CaIrGaSn (C2/m) by DFT (r2SCAN) -> density of states at the Fermi level with spin-orbit coupling 0.41 per eV per atom
monoclinic Ti₄BBi (P2₁/m) by DFT (r2SCAN) -> density of states at the Fermi level with spin-orbit coupling 0.70 per eV per atom
tetragonal PaTc₂Ga (P4/mmm) by DFT (r2SCAN) -> density of states at the Fermi level with spin-orbit coupling 0.95 per eV per atom
orthorhombic BaInSn₂ (Pnma) by DFT (r2SCAN) -> density of states at the Fermi level with spin-orbit coupling 0.35 per eV per atom
hexagonal Ba₃HfRu₂O₉ (P6₃/mmc) by DFT (r2SCAN) -> density of states at the Fermi level with spin-orbit coupling 0.19 per eV per atom
tetragonal ZrNi₅Sb (P4/mmm) by DFT (r2SCAN) -> density of states at the Fermi level with spin-orbit coupling 0.49 per eV per atom
orthorhombic InSn₂S₃ (Immm) by DFT (r2SCAN) -> density of states at the Fermi level with spin-orbit coupling 0.22 per eV per atom
orthorhombic HfZrRhCu (Amm2) by DFT (r2SCAN) -> density of states at the Fermi level with spin-orbit coupling 0.80 per eV per atom, cohesive energy E_c including the spin-orbit interaction 5.71 eV atom⁻¹
tetragonal Y₄TaN₅ (I4) by DFT (r2SCAN) -> density of states at the Fermi level with spin-orbit coupling 0.22 per eV per atom, cohesive energy E_c including the spin-orbit interaction 6.55 eV atom⁻¹
cubic In₈IrO₈ (Fm3̄m) by DFT (r2SCAN) -> density of states at the Fermi level with spin-orbit coupling 0.41 per eV per atom
La4SbPTe2 (P2/m) by r2SCAN+rVV10 -> density of states at the Fermi level with spin-orbit coupling 0.47 per eV per atom
TaNbRu2 (P4/mmm) by DFT (r2SCAN) -> density of states at the Fermi level with spin-orbit coupling 0.82 per eV per atom, cohesive energy E_c including the spin-orbit interaction 6.85 eV atom⁻¹
orthorhombic Ti₆IrSn (Amm2) by DFT (r2SCAN) -> density of states at the Fermi level with spin-orbit coupling 0.84 per eV per atom
Hf3Zn3Al (Imm2) by DFT (r2SCAN) -> density of states at the Fermi level with spin-orbit coupling 0.57 per eV per atom, cohesive energy E_c including the spin-orbit interaction 4.03 eV atom⁻¹
NbWB (Cmcm) by DFT (r2SCAN) -> density of states at the Fermi level with spin-orbit coupling 0.27 per eV per atom, cohesive energy E_c including the spin-orbit interaction 7.26 eV atom⁻¹
RuAuAl2 (P4/mmm) by DFT (r2SCAN) -> density of states at the Fermi level with spin-orbit coupling 0.26 per eV per atom